Q: What does HSE give for a C interstitial defect in a-Al2SiO5 (mean over sites) (remark: this method failed its lab check; a learned potential made the glass; HSE06 spreads holes too much in silica)?
A: The effective correlation energy U (charge +1) is -0.69 eV, the effective correlation energy U (charge 0) is 1.41 eV and the effective correlation energy U (charge -1) is 0.55 eV.

Q: What does r²SCAN give for ZnCoY2C [P4/mmm, tetragonal]?
A: The field gradient Vzz (Y) is -14.7 ×10²¹ V/m², the field gradient's asymmetry (Y) is 0.35, the field gradient Vzz (Co) is -8.44 ×10²¹ V/m², the field gradient's asymmetry (Co) is 0.00, the quadrupole coupling size (Co) is 85.7 MHz and the highest NQR line (Co) is 18.4 MHz.

Q: What does r2SCAN+U give for VSr3Si2O8 [P-3m1, trigonal]?
A: The formation energy is -3.19 eV/atom.

Task: estimate the AM05 result for ordered Pb2SnSTe0.5Se1.5 [C2, monoclinic].
Answer: formation energy -0.45 eV/atom